DFT results

Formula  Symmetry  Theory  Remark  Result
Nb7Si3 glass  -  DFT-r2SCAN  a learned potential made the glass  vibrational entropy at 300 K 3.48 k_B per atom; zero-point energy 39.6 meV per atom
Zr3RuIr2 intermetallic  Cmmm  DFT-r2SCAN  -  convex hull distance ΔE_hull 81 meV per atom; cohesive energy of the solid 7.08 eV/atom; Fermi-level density of states 0.67 per eV per atom; γ_bare 9.54 mJ/(mol K²); crystal density 11.93 g/cm3; ΔH_f (incl. SOC) -0.801 eV/atom
lanthanum rhodium copper germanide La2Rh3CuGe4  P-4m2  DFT-r2SCAN  -  convex hull distance ΔE_hull 63 meV per atom; cohesive energy of the solid 5.17 eV/atom; Fermi-level density of states 0.63 per eV per atom; γ_bare 14.8 mJ/(mol K²); crystal density 8.38 g/cm3
Sr2NiCu intermetallic  P6_3/mmc  r2SCAN+rVV10  -  convex hull distance ΔE_hull 24 meV per atom; cohesive energy of the solid 3.24 eV/atom; Fermi-level density of states 0.80 per eV per atom; γ_bare 7.56 mJ/(mol K²); crystal density 4.20 g/cm3
Sc3RuAg2 intermetallic  P4/mmm  PBEsol+DMFT  -  γ 10.770 mJ/(mol K²)
lanthanum molybdenum nitride LaMoN2  P4/mmm  DFT-r2SCAN  -  convex hull distance ΔE_hull 32 meV per atom; cohesive energy of the solid 5.95 eV/atom; Fermi-level density of states 0.32 per eV per atom; γ_bare 3.00 mJ/(mol K²); crystal density 7.58 g/cm3
Pd8AlTe2  C2/m  DFT-r2SCAN  -  convex hull distance ΔE_hull 24 meV per atom; cohesive energy of the solid 4.13 eV/atom; Fermi-level density of states 0.36 per eV per atom; γ_bare 9.5 mJ/(mol K²); crystal density 10.32 g/cm3; ΔH_f (incl. SOC) -0.400 eV/atom
Ba2CuGa7 intermetallic  P-4m2  DFT-r2SCAN  -  convex hull distance ΔE_hull 28 meV per atom; cohesive energy of the solid 3.23 eV/atom; Fermi-level density of states 0.27 per eV per atom; γ_bare 6.5 mJ/(mol K²); crystal density 6.29 g/cm3